DFT results

tetragonal PmCmV₂O₈ [I-4m2, #119] was studied in r²SCAN, where its effective density of states at the valence band edge at room temperature equals 6.8e+20 per cm³, its valence-band separation E_v1 − E_v2 within the VBM spin channel equals 0.00 eV and its energy offset to the valence-band maximum of the other spin channel equals 0.77 eV.
Within r2SCAN+U, La3VO6 [Cmc21] is found to have an effective density of states at the valence band edge at room temperature of 3.6e+20 per cm³, a valence-band separation E_v1 − E_v2 within the VBM spin channel of 0.00 eV and an energy offset to the valence-band maximum of the other spin channel of 2.61 eV.
orthorhombic MoBaF₅ [P2₁2₁2₁, #19] was studied in r2SCAN+U, where its effective density of states at the valence band edge at room temperature equals 7.7e+20 per cm³ and its valence-band separation E_v1 − E_v2 within the VBM spin channel equals 0.00 eV.
Mn2FeMoO6 [P1] was studied in r2SCAN+U, where its effective density of states at the valence band edge at room temperature equals 1.6e+20 per cm³, its valence-band separation E_v1 − E_v2 within the VBM spin channel equals 0.48 eV and its energy offset to the valence-band maximum of the other spin channel equals 0.47 eV.
K2Sr2PuO6 [C2/m] was studied in r²SCAN, where its effective density of states at the valence band edge at room temperature equals 8.6e+20 per cm³, its valence-band separation E_v1 − E_v2 within the VBM spin channel equals 0.83 eV and its energy offset to the valence-band maximum of the other spin channel equals 1.43 eV.
Within r2SCAN+U, PbInMoF6 [P-31c] is found to have an effective density of states at the valence band edge at room temperature of 3.4e+20 per cm³, a valence-band separation E_v1 − E_v2 within the VBM spin channel of 0.07 eV and an energy offset to the valence-band maximum of the other spin channel of 0.46 eV.
orthorhombic UTl₂F₆ [Immm, #71] was studied in r2SCAN+U, where its effective density of states at the valence band edge at room temperature equals 1.4e+20 per cm³, its valence-band separation E_v1 − E_v2 within the VBM spin channel equals 0.21 eV and its energy offset to the valence-band maximum of the other spin channel equals 2.06 eV.
orthorhombic Y₇GdO₁₂ [I2₁2₁2₁, #24] was studied in r²SCAN, where its effective density of states at the valence band edge at room temperature equals 2.8e+20 per cm³, its valence-band separation E_v1 − E_v2 within the VBM spin channel equals 0.00 eV and its energy offset to the valence-band maximum of the other spin channel equals 0.16 eV.
Within r²SCAN, monoclinic Ti₂MnTl₂S₆ [C2/m, #12] is found to have an effective density of states at the valence band edge at room temperature of 2.8e+19 per cm³, a valence-band separation E_v1 − E_v2 within the VBM spin channel of 0.17 eV and an energy offset to the valence-band maximum of the other spin channel of 0.29 eV.
Within r2SCAN+U, triclinic NiV₂P₃O₁₂ [P-1, #2] is found to have an effective density of states at the valence band edge at room temperature of 2.3e+20 per cm³, a valence-band separation E_v1 − E_v2 within the VBM spin channel of 0.06 eV and an energy offset to the valence-band maximum of the other spin channel of 1.86 eV.
monoclinic UCsCl₄ [C2/c, #15] was studied in r2SCAN+U, where its effective density of states at the valence band edge at room temperature equals 6.9e+19 per cm³, its valence-band separation E_v1 − E_v2 within the VBM spin channel equals 0.09 eV and its energy offset to the valence-band maximum of the other spin channel equals 2.26 eV.
monoclinic Cr₂P₃TeO₁₂ [Cc, #9] was studied in r2SCAN+U, where its effective density of states at the valence band edge at room temperature equals 8.4e+20 per cm³, its valence-band separation E_v1 − E_v2 within the VBM spin channel equals 0.00 eV and its energy offset to the valence-band maximum of the other spin channel equals 0.71 eV.
monoclinic CaGe₂VO₇ [C2, #5] was studied in r2SCAN+U, where its effective density of states at the valence band edge at room temperature equals 1.4e+21 per cm³, its valence-band separation E_v1 − E_v2 within the VBM spin channel equals 1.06 eV and its energy offset to the valence-band maximum of the other spin channel equals 1.15 eV.
monoclinic Na₂VSiO₇C [P2₁/m, #11] was studied in r2SCAN+U, where its effective density of states at the valence band edge at room temperature equals 2e+20 per cm³, its valence-band separation E_v1 − E_v2 within the VBM spin channel equals 0.14 eV and its energy offset to the valence-band maximum of the other spin channel equals 1.23 eV.
triclinic Eu₂SiO₇C [P-1, #2] was studied in r²SCAN, where its effective density of states at the valence band edge at room temperature equals 1.6e+20 per cm³, its valence-band separation E_v1 − E_v2 within the VBM spin channel equals 0.03 eV and its energy offset to the valence-band maximum of the other spin channel equals 0.20 eV.
Within r²SCAN, monoclinic IrLi₂Na₂O₄ [C2/m, #12] is found to have an effective density of states at the valence band edge at room temperature of 3.3e+20 per cm³, a valence-band separation E_v1 − E_v2 within the VBM spin channel of 0.55 eV and an energy offset to the valence-band maximum of the other spin channel of 0.22 eV.
KCa2PuO6 [R3] was studied in r²SCAN, where its effective density of states at the valence band edge at room temperature equals 4.6e+20 per cm³, its valence-band separation E_v1 − E_v2 within the VBM spin channel equals 0.12 eV and its energy offset to the valence-band maximum of the other spin channel equals 0.02 eV.
monoclinic NpBeBaS₄ [P2₁/m, #11] was studied in r²SCAN, where its effective density of states at the valence band edge at room temperature equals 1.5e+19 per cm³, its valence-band separation E_v1 − E_v2 within the VBM spin channel equals 0.03 eV and its energy offset to the valence-band maximum of the other spin channel equals 0.05 eV.
Within r2SCAN+U, tetragonal NiSrF₄ [I4/mcm, #140] is found to have an effective density of states at the valence band edge at room temperature of 4.1e+20 per cm³, a valence-band separation E_v1 − E_v2 within the VBM spin channel of 0.00 eV and an energy offset to the valence-band maximum of the other spin channel of 0.31 eV.